Calculations on Ga3AlAs2Sb2 in P3m1, trigonal with PBEsol yield a cell volume V of 204.6 Å³ and a number of formula units Z of 1. Calculations on Ba3CrN3 in P6_3/m, hexagonal with r2SCAN yield a unit cell volume of 328.0 Å³, a number of formula units Z of 2 and a volume per atom of 23.43 Å³. Calculations on Zr3Ti2Si3 in P6_3/mcm, hexagonal with PET-OMAD-S (machine-learned potential) yield a volume of the unit cell (16 atoms) of 273.4 Å³ and a volume per atom of 17.09 Å³. With r2SCAN, we obtain for B6O3N4 in P6_3/m, hexagonal a unit cell volume (26 atoms) of 248.0 Å³. Calculations on LaPdZnAl2 in Imm2, orthorhombic with r2SCAN yield a cell volume (10 atoms) of 202.3 Å³ and a volume per atom of 20.23 Å³. With r2SCAN, we obtain for SiAs in Fd-3m a unit cell volume of 2508 Å³, a number of atoms in the cell of 64 and a volume per atom of 39.18 Å³. Calculations on CS2 in P4_2/mnm, tetragonal with HSE06+D3 yield a unit cell volume (Z = 2) of 186.0 Å³. Calculations on YOBr in Pmmn, orthorhombic with r2SCAN yield a volume of the conventional unit cell (Z = 2) of 148.0 Å³.